Simulation summary

- YCuAgIn (F-43m): DFT (r2SCAN) energy above hull 49 meV/atom, cohesive energy 3.68 eV/atom, states at Fermi level 0.34 per eV per atom, unenhanced Sommerfeld coefficient 3.16 mJ/(mol K²), density 7.96 g/cm³
- Zr-Ni-Sn compound ZrNi4Sn (F-43m): DFT (r2SCAN) energy above hull 29 meV/atom, cohesive energy 4.95 eV/atom, states at Fermi level 0.83 per eV per atom, unenhanced Sommerfeld coefficient 11.70 mJ/(mol K²), density 9.11 g/cm³, formation energy with spin-orbit coupling -0.358 eV/atom
- Hf-Ag-In compound HfAgIn (Cmcm): DFT (r2SCAN) energy above hull 49 meV/atom, cohesive energy 4.00 eV/atom, states at Fermi level 0.38 per eV per atom, unenhanced Sommerfeld coefficient 2.67 mJ/(mol K²), density 11.15 g/cm³, formation energy with spin-orbit coupling -0.124 eV/atom
- Ba-Al compound Ba4Al5 (P63/mmc): DFT (r2SCAN) density at 300 K 3.87 g/cm³, static bulk modulus 29 GPa, bulk modulus at 0 K 29 GPa, bulk modulus at 300 K 27 GPa, heat capacity at constant pressure at 300 K 220.5 J/(mol K), specific heat at 300 K 0.322 J/(g K) [measured: density 3.88 g/cm³ (single crystal, measured density)]
- Y-Pd-Pt compound Y2PdPt (P21/m): DFT (r2SCAN) energy above hull 1 meV/atom, cohesive energy 5.65 eV/atom, states at Fermi level 0.60 per eV per atom, unenhanced Sommerfeld coefficient 5.64 mJ/(mol K²), density 8.98 g/cm³, formation energy with spin-orbit coupling -1.127 eV/atom
- niobium oxide (NbO) (Pm-3m): r²SCAN with the coupling to phonons Sommerfeld coefficient γ in r2SCAN 2.47 mJ/(mol K²) [measured: Sommerfeld coefficient 2.48 mJ/(mol K²) (ordered defect NaCl)]
- germanium-tellurium glass (23 at.% Ge and 77 at.% Te): r²SCAN+rVV10 (remark: a learned potential made the glass) vibrational entropy at 300 K 5.85 k_B per atom, zero-point energy 19.2 meV/atom
- La-Co compound LaCo2 (P6/mmm): DFT (r2SCAN) energy above hull 52 meV/atom, cohesive energy 4.46 eV/atom, states at Fermi level 0.28 per eV per atom, unenhanced Sommerfeld coefficient 1.95 mJ/(mol K²), density 7.19 g/cm³
- amorphous Ti48Zr29Si23 oxide: r²SCAN+rVV10 (remark: a learned potential made the glass) vibrational entropy at 300 K 2.06 k_B per atom, zero-point energy 79.8 meV/atom
- amorphous In50Hf24Zn14Sn12 oxide: r²SCAN+rVV10 (remark: a learned potential made the glass) vibrational entropy at 300 K 2.66 k_B per atom, zero-point energy 62.2 meV/atom
- Mg6CuSi (Amm2): DFT (r2SCAN) energy above hull 124 meV/atom, cohesive energy 2.34 eV/atom, states at Fermi level 0.35 per eV per atom, unenhanced Sommerfeld coefficient 6.64 mJ/(mol K²), density 2.53 g/cm³
- Ge1 Sc3 Se2 (Immm): DFT (r2SCAN) isochoric heat capacity (50 K) 33.6 J/(mol K), isochoric heat capacity (100 K) 90.6 J/(mol K), isochoric heat capacity (200 K) 130.2 J/(mol K), isochoric heat capacity (298 K) 140.4 J/(mol K), isochoric heat capacity (600 K) 147.0 J/(mol K), isochoric heat capacity (1000 K) 148.8 J/(mol K)
- BaNiIrZn (R3m): DFT (r2SCAN) energy above hull 49 meV/atom, cohesive energy 4.06 eV/atom, states at Fermi level 0.60 per eV per atom, unenhanced Sommerfeld coefficient 5.60 mJ/(mol K²), density 8.62 g/cm³, formation energy with spin-orbit coupling -0.232 eV/atom
- olivine-type LiScSiO4: a learned potential, quasi-harmonic to first order, at constant pressure, without any electrons' part, on a structure that the potential relaxed and DFT didn't heat capacity at constant pressure at 300 K by a learned potential 121.1 J/(mol K)
- Ti3GaN (Pm-3m): DFT (r2SCAN) energy above hull 111 meV/atom, cohesive energy 5.40 eV/atom, states at Fermi level 0.82 per eV per atom, unenhanced Sommerfeld coefficient 9.70 mJ/(mol K²), density 5.51 g/cm³
- gallium-arsenic-tellurium glass (18 at.% Ga, 6 at.% As and 76 at.% Te): r²SCAN+rVV10 (remark: a learned potential made the glass) vibrational entropy at 300 K 5.74 k_B per atom, zero-point energy 19.6 meV/atom